First-principles data

MnSr2O3 (space group Immm, #71), +0.5% uniaxial strain along [010]; SevenNet-0 (machine-learned potential); elastic strain energy: 0.139 meV atom⁻¹; uniaxial tensile stress (negative in compression): 0.565 GPa
ScLuTe2BrCl (space group Pmm2, #25), -1.5% biaxial strain in the (001) plane; r²SCAN+rVV10; elastic strain energy: 4.890 meV atom⁻¹; mean in-plane stress (negative in compression): -1.544 GPa
15R-carborundum, -1.6% uniaxial strain along [11-20]; r2SCAN meta-GGA; elastic strain energy: 4.245 meV atom⁻¹; uniaxial tensile stress (negative in compression): -8.317 GPa
PbTiO3 (lead(II) titanate) (space group P2_1/m, #11), +3% biaxial strain in the (100) plane, other dimensions held; r2SCAN meta-GGA; elastic strain energy: 11.14 meV atom⁻¹; mean in-plane stress (negative in compression): 3.684 GPa
delafossite silver aluminium oxide (space group R-3m, #166), -1.5% uniaxial strain along [11-20]; SevenNet-l3i5 (machine-learned potential); elastic strain energy: 2.018 meV atom⁻¹; uniaxial tensile stress (negative in compression): -3.836 GPa
Ru3Mo (space group Pmm2, #25), -1% uniaxial strain along [010]; PET-OMat-S (machine-learned potential); elastic strain energy: 1.775 meV atom⁻¹; uniaxial tensile stress (negative in compression): -4.008 GPa
ScSbSe3 (space group P21/m), +1% uniaxial strain along [100]; DFT-LDA; elastic strain energy: 0.606 meV atom⁻¹; uniaxial tensile stress (negative in compression): 0.776 GPa
SnGe3Si6 (space group Imm2), +3% biaxial strain in the (100) plane; BEEF-vdW; elastic strain energy: 20.22 meV atom⁻¹; mean in-plane stress (negative in compression): 4.588 GPa